Calculated properties

| crystal | space group | functional | remark | result |
|---|---|---|---|---|
| ScMoGe | Pnma | r²SCAN | - | ρ × λ (worst axis) 34.2 ×10⁻¹⁶ Ω m² |
| GaPSe4 | P21/c | r2SCAN+rVV10 | - | energy above the hull (EAH) 0.0 meV per atom; cohesive energy 3.24 eV/atom; volumetric mass density 4.36 g cm⁻³ |
| Cu3Fe4(PO4)6 | P-1 | HSE06 | - | largest sphere-integrated Fe moment magnitude 4.00 Bohr magnetons; largest sphere-integrated Cu moment magnitude 0.82 Bohr magnetons; largest sphere-integrated O moment magnitude 0.13 Bohr magnetons |
| Ca2PtAl3 | R-3m | r²SCAN | - | ε″ (interband, 3 eV) 5.0; ε″ (interband, 5 eV) 6.8 |
| RhCuIn2 | P4/mmm | r²SCAN | - | Vzz at the In nucleus -7.03 ×10²¹ V/m²; ηQ(In) 0.75; In quadrupolar coupling magnitude 131 MHz; max. NQR freq. (In) 20.9 MHz |
| La2InGe2 | P4/mbm | r²SCAN | - | SC gap 0.15 meV; relative variation of the superconducting energy gap Δ 59 %; London penetration length 77 nm; SC coherence length (ξ) 410 nm; renormalized Sommerfeld coefficient γ0(1 + λep) 8.4 mJ/(K² mol of formula units); density of states at the Fermi level for both spins 0.47 per eV per atom |
| TlNpO4 | C2/c | r²SCAN | - | energy above the hull (EAH) 40 meV per atom; cohesive energy 5.22 eV/atom; volumetric mass density 8.22 g cm⁻³; ΔHf (incl. SOC) -2.267 eV/atom |
| MgZrAg | P4/nmm | PBEsol | without LO-TO splitting | highest Γ-point phonon frequency 248 1/cm |